Computed values

| Formula | Space group | System | Functional | Remark | Magnetic moment per atom [μ_B/atom] |
|---|---|---|---|---|---|
| hexagonal B2 Ce3 Cl3 O6 | P6_3/m | - | r2SCAN+U | - | 0.21 |
| Cr3GaC2 | P63/mmc | - | DFT (PBEsol) | - | 0.25 |
| orthorhombic Ce2 Li1 Mn1 S5 | Cmc2_1 | - | r2SCAN meta-GGA | - | 0.00 |
| rhombohedral Hf1 O6 Ta1 V2 | R3 | under 20 GPa | DFT (PBEsol) | - | 0.10 |
| triclinic Ba4 K2 O24 Sb2 Sn7 | P-1 | - | r2SCAN meta-GGA | - | 0.00 |
| MgRhGe2 | Cmcm | - | r2SCAN meta-GGA | - | 0.00 |
| tetragonal Mg1 Sb4 Sn2 Zn1 | I-42m | - | r2SCAN+rVV10 | - | 0.00 |
| C15 HfV2 | - | - | rev-vdW-DF2 | - | 0.00 |
| Ba3NiSb2O9 | P63mc | - | PBE0 | in its own antiferromagnetic order | 0.00 |
| orthorhombic Ba4 Ir3 O10 | Cmce | - | r2SCAN meta-GGA | - | 0.06 |
| orthorhombic yttrium nickelate | - | - | r2SCAN+U | - | 0.20 |
| trigonal C4 Ga4 Ti1 | P-3m1 | - | r2SCAN meta-GGA | - | 0.00 |